formula, space group, theory, result, lab value
magnesium manganese orthosilicate (MgMnSiO4), Pnma, r2SCAN+U shifted to the HSE06 gap, a-axis refractive index at 589 nm 1.71; refractive index for 589 nm light polarised parallel to the b-axis 1.72; n_c(589 nm) 1.72, -
Rb2RhNp3O12, P-1, r2SCAN shifted to the HSE06 gap, "refractive index at 589 nm for light polarized at 42° to b 2.19; refractive index (589 nm, 24° from c) 2.23; n (λ = 589 nm, E at 49° to a) 2.25", -
RbFeCrF6, C2, r2SCAN+U shifted to the HSE06 gap, "RI at 589 nm (close to the ab-plane normal) 1.46; n (λ = 589 nm, E at 4° to a) 1.47; refractive index for 589 nm light polarised parallel to the b-axis 1.48", -
RbHCl2, R-3m, r2SCAN+rVV10 shifted to the HSE06 gap, RI at 589 nm (polarization ⊥ c) 1.44; n_c(589 nm) 1.61, -
MgRu2O6, P-31m, r2SCAN shifted to the HSE06 gap, RI at 589 nm (polarization ⊥ c) 3.54; n_c(589 nm) 3.31, -
RbCuSbCl6, P1, r2SCAN+rVV10 shifted to the HSE06 gap, "refractive index (589 nm, 27° from c) 1.89; refractive index at 589 nm for light polarized at 44° to b 2.02; n (λ = 589 nm, E at 17° to a) 2.10", -
GaAlS3, C2/m, r2SCAN+rVV10 shifted to the HSE06 gap, "n (λ = 589 nm, E at 26° to a) 2.35; refractive index for 589 nm light polarised parallel to the b-axis 2.47; refractive index (589 nm, 31° from c) 2.50", -
TaV2O6, P1, r2SCAN+U shifted to the HSE06 gap, "refractive index (589 nm, 58° from c) 2.26; refractive index (589 nm, 32° from c) 2.41; n (λ = 589 nm, E at 44° to a) 2.58", -
Cs2NpO4, I4/mmm, r2SCAN shifted to the HSE06 gap, RI at 589 nm (polarization ⊥ c) 2.01; n_c(589 nm) 1.98, -
Li4Tb3ErTe8, R-3m, r2SCAN+rVV10 shifted to the HSE06 gap, RI at 589 nm (polarization ⊥ c) 3.27; n_c(589 nm) 3.00, -
C10H10N6, P-1, r2SCAN+rVV10 shifted to the HSE06 gap, "refractive index (589 nm, 35° from c) 1.70; n (λ = 589 nm, E at 6° to a) 1.73; refractive index at 589 nm for light polarized at 50° to b 1.83", -
Rb2KMoO4, C2, r2SCAN+U shifted to the HSE06 gap, "refractive index for 589 nm light polarised parallel to the b-axis 1.82; a-axis refractive index at 589 nm 1.84; n(589 nm, E ⊥ ab) 1.90", -
orthopyroxene MgMnSi2O6, -, r2SCAN+U shifted to the HSE06 gap, a-axis refractive index at 589 nm 1.69; refractive index for 589 nm light polarised parallel to the b-axis 1.70; n_c(589 nm) 1.69, "MgMnSi2O6 (kanoite, P21/c): refractive index 1.717 (at 589 nm, middle principal value, natural, Mn1.02Mg0.88Fe0.10), refractive index 1.728 (at 589 nm, greatest principal value, natural, Mn1.02Mg0.88Fe0.10)"
Ag2FeGeS4, I-42m, r2SCAN shifted to the HSE06 gap, RI at 589 nm (polarization ⊥ c) 2.86; n_c(589 nm) 3.05, -
inverse spinel magnesium ferrite, Imma, r2SCAN+U shifted to the HSE06 gap, a-axis refractive index at 589 nm 2.19; refractive index for 589 nm light polarised parallel to the b-axis 2.18; n_c(589 nm) 2.24, "MgFe2O4 (magnesioferrite, Fd-3m): refractive index 2.38 (approximate, artificial); MgFe2O4 (spinel, Fd-3m): refractive index 2.38 (at 589 nm)"
K2Pt(H2O2)(CN)4, C2/c, r2SCAN shifted to the HSE06 gap, refractive index for 589 nm light polarised parallel to the b-axis 1.82; refractive index at 589 nm normal to the bc plane 1.82; n_c(589 nm) 2.28, -